DFT results

sodium vanadium fluoride (Na₂VF₆) [C2/m, no. 12] by r2SCAN+U => mean electron effective mass 25.00 m_e
C₅H₆N₂S [C2/c, no. 15] by r2SCAN+rVV10 => mean electron effective mass 8.00 m_e
V₂O₂BrCl [Pmm2, no. 25] by r2SCAN+U+rVV10 => mean electron effective mass 4.60 m_e
H₃PO₄ [Cm, no. 8], at 2 GPa by LDA (remark: doubtful: it relaxed to a cell whose proportions differ from the given one's by over 8%) => mean electron effective mass 0.48 m_e
K₃Al(PO₄)₂ [C2/m, no. 12] by r²SCAN => mean electron effective mass 0.51 m_e
lanthanum aluminum oxide (LaAlO₃) [P-1, no. 2] by r²SCAN => mean electron effective mass 0.60 m_e
WMoSSe₃ [P2₁/m, no. 11], 2D slab, 1 layer by rVV10 => mean electron effective mass 0.48 m_e
tin mercury selenide (SnHg₄Se₅) [I-4, no. 82] by r2SCAN+SOC => mean electron effective mass 0.98 m_e